With LDA, we obtain for Sr2CaPbTe4 (space group P2/m, No. 10) a cell volume V of 266.8 Å³ and a number of formula units Z of 1.
Calculations on InGaAl2P4 (space group R3m, No. 160) with PET-OMAD-S (machine-learned potential) yield a cell volume (hexagonal axes) of 517.1 Å³ and a number of formula units Z of 3.
Calculations on MgCaPt2Al2 (space group P-3m1, No. 164) with r2SCAN+rVV10 yield a cell volume of 112.8 Å³ and a number of formula units Z of 1.
With HSE06, we obtain for GdCo2Ge2 (space group I4/mmm, No. 139) (remark: not the ground state; doubtful: the cells may be in different spin or electronic states, so their differences needn't come from the stated change) a unit cell volume (10 atoms) of 163.1 Å³.
Calculations on Mn3Fe (space group P6_3/mmc, No. 194) with PBEsol yield a volume of the conventional unit cell (Z = 2) of 81.39 Å³.
With r2SCAN, we obtain for CaAg2SnGe (space group Cmcm, No. 63) a volume of the conventional unit cell (Z = 4) of 450.3 Å³.
With r2SCAN, we obtain for LaTlSe2 (space group R-3m) a unit cell volume (hexagonal axes) of 388.2 Å³, a number of formula units Z of 3 and a volume per atom of 32.35 Å³.
With r2SCAN, we obtain for M'-YTaO4 a unit cell volume (12 atoms) of 147.2 Å³.
With PET-MAD-S 1.6 (machine-learned potential), we obtain for Cd2YSi2 (space group I4/mmm, No. 139) a volume of the unit cell of 204.0 Å³ and a number of atoms in the cell of 10.
With SevenNet-l3i5 (machine-learned potential), we obtain for KLaZr2O6 (space group I-42m, No. 121) a cell volume V (Z = 2) of 286.3 Å³.
With BEEF-vdW, we obtain for WNbPt2 (space group Cmmm, No. 65) a unit cell volume of 128.7 Å³ and a number of formula units Z of 2.
Calculations on AgSbS (space group Pmn2_1, No. 31) with HSE06 yield a conventional cell volume of 139.6 Å³, a number of atoms in the cell of 6 and a volume per atom of 23.27 Å³.
With PET-OMat-S (machine-learned potential), we obtain for BaSrTi2O6 (space group Fm-3m) a conventional cell volume of 508.1 Å³ and a number of atoms in the cell of 40.
Calculations on Pb2ZrNbO6 (space group R3m, No. 160) with MACE-MPA-0 (machine-learned potential) yield a conventional cell volume (hexagonal axes, 30 atoms) of 444.8 Å³.
Calculations on TlSbS2 (space group P2_1/c, No. 14) with r2SCAN+rVV10 yield a unit cell volume of 444.2 Å³ and a number of formula units Z of 4.
With MACE-MPA-0 (machine-learned potential), we obtain for ScCdInO4 (space group R3m, No. 160) a unit cell volume (hexagonal axes) of 298.6 Å³ and a number of formula units Z of 3.
Calculations on ScNiPtZn (space group I-4m2, No. 119) with r2SCAN yield a conventional cell volume (8 atoms) of 116.8 Å³.
With r2SCAN+D4, we obtain for BiHgO2Br (space group Pbcn, No. 60) a volume of the conventional unit cell of 406.0 Å³ and a number of atoms in the cell of 20.
With PBEsol, we obtain for WSb2S (space group C2/m, No. 12) a unit cell volume of 372.6 Å³ and a number of atoms in the cell of 16.
Calculations on ReMn3Sb2 (space group P-4m2) with r2SCAN yield a unit cell volume (Z = 1) of 108.1 Å³ and a volume per atom of 18.01 Å³.
Calculations on Zn4TeSe3 (space group P-43m, No. 215) with PBEsol yield a cell volume of 190.1 Å³, a number of formula units Z of 1 and a volume per atom of 23.76 Å³.
Calculations on SrCaCo(PO4)2 (space group P-1, No. 2) with r2SCAN+U yield a unit cell volume (Z = 2) of 327.9 Å³.
Calculations on SrAlSiH (space group P3m1, No. 156) with PBEsol yield a unit cell volume (Z = 1) of 73.50 Å³.
Calculations on FeSn (space group C2/m, No. 12) with r2SCAN yield a unit cell volume (Z = 8) of 285.8 Å³ and a volume per atom of 17.86 Å³.